{"compound": "cubic V₆FeNi", "space_group": "Pm-3", "method": "DFT-r2SCAN", "unit cell volume [Å³]": 99.60, "number of atoms in the cell": 8}
{"compound": "orthorhombic In₂Al₂PSb₃", "space_group": "Pmm2", "method": "r2SCAN+D4", "unit cell volume [Å³]": 234.5, "number of atoms in the cell": 8, "volume per atom [Å³]": 29.31}
{"compound": "monoclinic Li₄CoO₃(O₂)", "space_group": "C2/m", "method": "r2SCAN+U", "unit cell volume (120 atoms) [Å³]": 945.6}
{"compound": "trigonal RbScCdF₆", "space_group": "P312", "method": "r2SCANh", "unit cell volume (Z = 1) [Å³]": 168.0, "volume per atom [Å³]": 18.66}
{"compound": "orthorhombic Zn₃Fe₂O₇", "space_group": "Cmc2₁", "method": "r2SCAN+U", "unit cell volume [Å³]": 475.2, "number of formula units Z": 4}
{"compound": "orthorhombic ordered Cs₀.₅Rb₀.₅O", "space_group": "Imm2", "method": "RPBE", "unit cell volume (8 atoms) [Å³]": 219.7}
{"compound": "orthorhombic HfWO₅", "space_group": "Pmm2", "method": "PET-OMat-S (machine-learned potential)", "unit cell volume (Z = 2) [Å³]": 188.3, "volume per atom [Å³]": 13.45}
{"compound": "monoclinic SnGe₂SiS₈", "space_group": "P2", "method": "MS1", "unit cell volume [Å³]": 303.8, "number of formula units Z": 1, "volume per atom [Å³]": 25.31}